Computed values

r2SCAN with HSE06 band edges predicts that F on O's site in Lu2Mo3O12 in Pbcn (site 8d at 0.24 0.32 0.48, in the growth that favours it most) (remark: further charges may be stable) has a formation energy with the Fermi level at midgap of 0.62 eV.
r2SCAN with HSE06 band edges gives Al on Mg's site in MgBeS2 in I-42d (in the growth that favours it most) (remark: further charges may be stable) a formation energy with the Fermi level at midgap of -0.48 eV.
r2SCAN with HSE06 band edges predicts that the point defect $\mathrm{Li_{i}}$ in diamond cubic elemental silicon (in the growth that favours it most) has a formation energy with the Fermi level at midgap of 0.36 eV.
r2SCAN with HSE06 band edges predicts that the point defect $\mathrm{N_{O}}$ in NdMoO$_4$Br in P-1 (site 2i at 0.19 0.43 0.7, in the growth that favours it most) (remark: further charges may be stable) has a formation energy with the Fermi level at midgap of 2.22 eV.
r2SCAN with HSE06 band edges predicts that the point defect $\mathrm{Li_{Zn}}$ in zinc selenite in Pnma (in the growth that favours it most) (remark: further charges may be stable) has a formation energy with the Fermi level at midgap of -0.43 eV.
r2SCAN with HSE06 band edges gives Mg on Al's site in HoAl3(BO3)4 in R32 (in the growth that favours it most) (remark: further charges may be stable) a formation energy with the Fermi level at midgap of -0.36 eV.
r2SCAN with HSE06 band edges predicts that interstitial H in zinc-blende AlP in F-43m (in the growth that favours it most) has a formation energy with the Fermi level at midgap of 1.92 eV.
r2SCAN+rVV10 with HSE06 band edges gives the point defect $\mathrm{V_{Cd}}$ in CdIn$_4$P$_4$Se in R3m (in the growth that favours it most) (remark: further charges may be stable) a formation energy with the Fermi level at midgap of 1.76 eV.